Simulation summary

[r²SCAN+rVV10 shifted to the HSE06 gap] monoclinic Pb(NH3)2Br2 (space group C2/m, no. 12): photon energy hν at the 1 per micron onset of direct absorption = 4.24 eV, calculated absorption edge offset above Eg = 0.23 eV, photon energy hν at the 10 per micron onset of direct absorption = 4.83 eV, direct absorption coefficient at 589 nm = 0.00 per μm, ideal solar conversion efficiency of a 0.5 micron thick PV cell without phonon-assisted absorption = 0.0 %
[r²SCAN shifted to the HSE06 gap] tetragonal ZnSnSi4O10 (space group P4/ncc, no. 130): photon energy hν at the 1 per micron onset of direct absorption = 4.21 eV, calculated absorption edge offset above Eg = 0.03 eV, photon energy hν at the 10 per micron onset of direct absorption = 4.30 eV, direct absorption coefficient at 589 nm = 0.00 per μm, ideal solar conversion efficiency of a 0.5 micron thick PV cell without phonon-assisted absorption = 0.0 %
[r²SCAN+U shifted to the HSE06 gap] DyCrO3 (space group Pnma) (remark: 4f levels left out): photon energy hν at the 1 per micron onset of direct absorption = 4.67 eV, calculated absorption edge offset above Eg = 0.25 eV, photon energy hν at the 10 per micron onset of direct absorption = 5.27 eV, direct absorption coefficient at 589 nm = 0.00 per μm, ideal solar conversion efficiency of a 0.5 micron thick PV cell without phonon-assisted absorption = 0.0 %
[r²SCAN+U shifted to the HSE06 gap] monoclinic MnAlPaO5 (space group C2/c, no. 15): photon energy hν at the 1 per micron onset of direct absorption = 3.46 eV, calculated absorption edge offset above Eg = 0.13 eV, photon energy hν at the 10 per micron onset of direct absorption = 3.60 eV, direct absorption coefficient at 589 nm = 0.00 per μm, ideal solar conversion efficiency of a 0.5 micron thick PV cell without phonon-assisted absorption = 1.4 %
[r²SCAN shifted to the HSE06 gap] orthorhombic ZnSiN2 (space group Pna21): photon energy hν at the 1 per micron onset of direct absorption = 5.25 eV, calculated absorption edge offset above Eg = 0.39 eV, photon energy hν at the 10 per micron onset of direct absorption = 6.06 eV, direct absorption coefficient at 589 nm = 0.00 per μm, ideal solar conversion efficiency of a 0.5 micron thick PV cell without phonon-assisted absorption = 0.0 %
[r²SCAN shifted to the HSE06 gap] monoclinic MgAlF5 (space group C2/c, no. 15): photon energy hν at the 1 per micron onset of direct absorption = 10.00 eV, calculated absorption edge offset above Eg = 0.49 eV, photon energy hν at the 10 per micron onset of direct absorption = 10.71 eV, direct absorption coefficient at 589 nm = 0.00 per μm, ideal solar conversion efficiency of a 0.5 micron thick PV cell without phonon-assisted absorption = 0.0 %
[r²SCAN+rVV10 shifted to the HSE06 gap] monoclinic C2H10F7N2Ta (space group C2/c, no. 15): photon energy hν at the 1 per micron onset of direct absorption = 8.16 eV, calculated absorption edge offset above Eg = 0.52 eV, photon energy hν at the 10 per micron onset of direct absorption = 8.62 eV, direct absorption coefficient at 589 nm = 0.00 per μm, ideal solar conversion efficiency of a 0.5 micron thick PV cell without phonon-assisted absorption = 0.0 %
[r²SCAN+rVV10 shifted to the HSE06 gap] Pb3GaCl7 (space group C2/m): photon energy hν at the 1 per micron onset of direct absorption = 4.34 eV, calculated absorption edge offset above Eg = 0.35 eV, photon energy hν at the 10 per micron onset of direct absorption = 4.62 eV, direct absorption coefficient at 589 nm = 0.00 per μm, ideal solar conversion efficiency of a 0.5 micron thick PV cell without phonon-assisted absorption = 0.0 %
[r²SCAN+rVV10 shifted to the HSE06 gap] trigonal Ni(BrO4)2·6H2O (space group P-3, no. 147): photon energy hν at the 1 per micron onset of direct absorption = 6.05 eV, calculated absorption edge offset above Eg = 0.90 eV, photon energy hν at the 10 per micron onset of direct absorption = 7.30 eV, direct absorption coefficient at 589 nm = 0.00 per μm, ideal solar conversion efficiency of a 0.5 micron thick PV cell without phonon-assisted absorption = 0.0 %
[r²SCAN+rVV10 shifted to the HSE06 gap] Cs3Pm2BiSe6 (space group C2/m) (remark: 4f levels left out): photon energy hν at the 1 per micron onset of direct absorption = 3.27 eV, calculated absorption edge offset above Eg = 0.33 eV, photon energy hν at the 10 per micron onset of direct absorption = 3.45 eV, direct absorption coefficient at 589 nm = 0.00 per μm, ideal solar conversion efficiency of a 0.5 micron thick PV cell without phonon-assisted absorption = 2.2 %
[r²SCAN shifted to the HSE06 gap] orthorhombic Li2O2 (space group Pnma, no. 62): photon energy hν at the 1 per micron onset of direct absorption = 5.37 eV, calculated absorption edge offset above Eg = 1.07 eV, photon energy hν at the 10 per micron onset of direct absorption = 8.87 eV, direct absorption coefficient at 589 nm = 0.00 per μm, ideal solar conversion efficiency of a 0.5 micron thick PV cell without phonon-assisted absorption = 0.0 %
[r²SCAN shifted to the HSE06 gap] monoclinic PbMnPaO6 (space group C2, no. 5): photon energy hν at the 1 per micron onset of direct absorption = 3.05 eV, calculated absorption edge offset above Eg = 0.27 eV, photon energy hν at the 10 per micron onset of direct absorption = 4.31 eV, direct absorption coefficient at 589 nm = 0.00 per μm, ideal solar conversion efficiency of a 0.5 micron thick PV cell without phonon-assisted absorption = 3.2 %
[r²SCAN shifted to the HSE06 gap] Rb3Eu(PO4)2 (space group P-3m1): photon energy hν at the 1 per micron onset of direct absorption = 2.89 eV, calculated absorption edge offset above Eg = 0.00 eV, photon energy hν at the 10 per micron onset of direct absorption = 2.90 eV, direct absorption coefficient at 589 nm = 0.00 per μm, ideal solar conversion efficiency of a 0.5 micron thick PV cell without phonon-assisted absorption = 5.8 %
[r²SCAN shifted to the HSE06 gap] orthorhombic SrGaO(BO3) (space group Pbam, no. 55): photon energy hν at the 1 per micron onset of direct absorption = 6.04 eV, calculated absorption edge offset above Eg = 0.44 eV, photon energy hν at the 10 per micron onset of direct absorption = 6.84 eV, direct absorption coefficient at 589 nm = 0.00 per μm, ideal solar conversion efficiency of a 0.5 micron thick PV cell without phonon-assisted absorption = 0.0 %
[r²SCAN shifted to the HSE06 gap] monoclinic Na2HAsO4 (space group P21, no. 4): photon energy hν at the 1 per micron onset of direct absorption = 6.05 eV, calculated absorption edge offset above Eg = 0.39 eV, photon energy hν at the 10 per micron onset of direct absorption = 6.68 eV, direct absorption coefficient at 589 nm = 0.00 per μm, ideal solar conversion efficiency of a 0.5 micron thick PV cell without phonon-assisted absorption = 0.0 %
[r²SCAN+U shifted to the HSE06 gap] MnIn2F8 (space group C2/m): photon energy hν at the 1 per micron onset of direct absorption = 4.11 eV, calculated absorption edge offset above Eg = 0.90 eV, photon energy hν at the 10 per micron onset of direct absorption = 7.00 eV, direct absorption coefficient at 589 nm = 0.00 per μm, ideal solar conversion efficiency of a 0.5 micron thick PV cell without phonon-assisted absorption = 0.3 %
[r²SCAN+U shifted to the HSE06 gap] triclinic BaFe(CO3)2 (space group P-1, no. 2): photon energy hν at the 1 per micron onset of direct absorption = 4.87 eV, calculated absorption edge offset above Eg = 0.93 eV, photon energy hν at the 10 per micron onset of direct absorption = 5.61 eV, direct absorption coefficient at 589 nm = 0.00 per μm, ideal solar conversion efficiency of a 0.5 micron thick PV cell without phonon-assisted absorption = 0.0 %
[r²SCAN shifted to the HSE06 gap] orthorhombic AgAuF7 (space group Pnma, no. 62): photon energy hν at the 1 per micron onset of direct absorption = 2.76 eV, calculated absorption edge offset above Eg = 0.06 eV, photon energy hν at the 10 per micron onset of direct absorption = 2.76 eV, direct absorption coefficient at 589 nm = 0.00 per μm, ideal solar conversion efficiency of a 0.5 micron thick PV cell without phonon-assisted absorption = 7.4 %
[r²SCAN+U+rVV10 shifted to the HSE06 gap] trigonal CsBiVI6 (space group P312, no. 149): photon energy hν at the 1 per micron onset of direct absorption = 3.13 eV, calculated absorption edge offset above Eg = 0.10 eV, photon energy hν at the 10 per micron onset of direct absorption = 3.36 eV, direct absorption coefficient at 589 nm = 0.00 per μm, ideal solar conversion efficiency of a 0.5 micron thick PV cell without phonon-assisted absorption = 3.1 %
[r²SCAN+rVV10 shifted to the HSE06 gap] triclinic C18H38FeN14Ni (space group P-1, no. 2): photon energy hν at the 1 per micron onset of direct absorption = 6.60 eV, calculated absorption edge offset above Eg = 1.36 eV, photon energy hν at the 10 per micron onset of direct absorption = 6.92 eV, direct absorption coefficient at 589 nm = 0.00 per μm, ideal solar conversion efficiency of a 0.5 micron thick PV cell without phonon-assisted absorption = 0.0 %
[r²SCAN+rVV10 shifted to the HSE06 gap] orthorhombic LiTlThS3 (space group Cmcm, no. 63): photon energy hν at the 1 per micron onset of direct absorption = 3.58 eV, calculated absorption edge offset above Eg = 0.50 eV, photon energy hν at the 10 per micron onset of direct absorption = 3.86 eV, direct absorption coefficient at 589 nm = 0.00 per μm, ideal solar conversion efficiency of a 0.5 micron thick PV cell without phonon-assisted absorption = 1.0 %
[r²SCAN+rVV10 shifted to the HSE06 gap] triclinic C8H24N4O20P4 (space group P-1, no. 2): photon energy hν at the 1 per micron onset of direct absorption = 7.33 eV, calculated absorption edge offset above Eg = 0.32 eV, photon energy hν at the 10 per micron onset of direct absorption = 8.16 eV, direct absorption coefficient at 589 nm = 0.00 per μm, ideal solar conversion efficiency of a 0.5 micron thick PV cell without phonon-assisted absorption = 0.0 %
[r²SCAN+rVV10 shifted to the HSE06 gap] rhombohedral RbLaSe2 (space group R-3m, no. 166): photon energy hν at the 1 per micron onset of direct absorption = 3.38 eV, calculated absorption edge offset above Eg = 0.38 eV, photon energy hν at the 10 per micron onset of direct absorption = 3.48 eV, direct absorption coefficient at 589 nm = 0.00 per μm, ideal solar conversion efficiency of a 0.5 micron thick PV cell without phonon-assisted absorption = 1.5 %
[r²SCAN+rVV10 shifted to the HSE06 gap] CdI2-type MgI2 (space group P-3m1): photon energy hν at the 1 per micron onset of direct absorption = 4.81 eV, calculated absorption edge offset above Eg = 0.36 eV, photon energy hν at the 10 per micron onset of direct absorption = 5.14 eV, direct absorption coefficient at 589 nm = 0.00 per μm, ideal solar conversion efficiency of a 0.5 micron thick PV cell without phonon-assisted absorption = 0.0 %
[r²SCAN+U+rVV10 shifted to the HSE06 gap] trigonal Ti(HPO3)2 (space group P-3, no. 147): photon energy hν at the 1 per micron onset of direct absorption = 4.87 eV, calculated absorption edge offset above Eg = 0.07 eV, photon energy hν at the 10 per micron onset of direct absorption = 4.91 eV, direct absorption coefficient at 589 nm = 0.00 per μm, ideal solar conversion efficiency of a 0.5 micron thick PV cell without phonon-assisted absorption = 0.0 %
[r²SCAN shifted to the HSE06 gap] orthorhombic CaGa2O4 (space group Pbcm, no. 57): photon energy hν at the 1 per micron onset of direct absorption = 4.33 eV, calculated absorption edge offset above Eg = 0.06 eV, photon energy hν at the 10 per micron onset of direct absorption = 5.19 eV, direct absorption coefficient at 589 nm = 0.00 per μm, ideal solar conversion efficiency of a 0.5 micron thick PV cell without phonon-assisted absorption = 0.0 %
[r²SCAN+U shifted to the HSE06 gap] monoclinic TiP3O9 (space group Cc, no. 9): photon energy hν at the 1 per micron onset of direct absorption = 3.27 eV, calculated absorption edge offset above Eg = 0.22 eV, photon energy hν at the 10 per micron onset of direct absorption = 6.45 eV, direct absorption coefficient at 589 nm = 0.00 per μm, ideal solar conversion efficiency of a 0.5 micron thick PV cell without phonon-assisted absorption = 0.9 %
[r²SCAN shifted to the HSE06 gap] orthorhombic Na2ZnH4 (space group Pnma, no. 62): photon energy hν at the 1 per micron onset of direct absorption = 5.17 eV, calculated absorption edge offset above Eg = 0.52 eV, photon energy hν at the 10 per micron onset of direct absorption = 5.71 eV, direct absorption coefficient at 589 nm = 0.00 per μm, ideal solar conversion efficiency of a 0.5 micron thick PV cell without phonon-assisted absorption = 0.0 %
[r²SCAN+rVV10 shifted to the HSE06 gap] C10H17Br2N3 (space group P21): photon energy hν at the 1 per micron onset of direct absorption = 4.08 eV, calculated absorption edge offset above Eg = 0.08 eV, photon energy hν at the 10 per micron onset of direct absorption = 4.08 eV, direct absorption coefficient at 589 nm = 0.00 per μm, ideal solar conversion efficiency of a 0.5 micron thick PV cell without phonon-assisted absorption = 0.0 %
[r²SCAN shifted to the HSE06 gap] orthorhombic PbZrO3 (space group Pnma, no. 62): photon energy hν at the 1 per micron onset of direct absorption = 3.78 eV, calculated absorption edge offset above Eg = 0.09 eV, photon energy hν at the 10 per micron onset of direct absorption = 4.48 eV, direct absorption coefficient at 589 nm = 0.00 per μm, ideal solar conversion efficiency of a 0.5 micron thick PV cell without phonon-assisted absorption = 0.3 %
[r²SCAN+rVV10 shifted to the HSE06 gap] rhombohedral K2NaAsCl6 (space group R-3, no. 148): photon energy hν at the 1 per micron onset of direct absorption = 4.23 eV, calculated absorption edge offset above Eg = 0.05 eV, photon energy hν at the 10 per micron onset of direct absorption = 4.39 eV, direct absorption coefficient at 589 nm = 0.00 per μm, ideal solar conversion efficiency of a 0.5 micron thick PV cell without phonon-assisted absorption = 0.0 %
[r²SCAN shifted to the HSE06 gap] Li4CaB10O16(OH)4 (space group Pnc2): photon energy hν at the 1 per micron onset of direct absorption = 7.41 eV, calculated absorption edge offset above Eg = 0.56 eV, photon energy hν at the 10 per micron onset of direct absorption = 8.83 eV, direct absorption coefficient at 589 nm = 0.00 per μm, ideal solar conversion efficiency of a 0.5 micron thick PV cell without phonon-assisted absorption = 0.0 %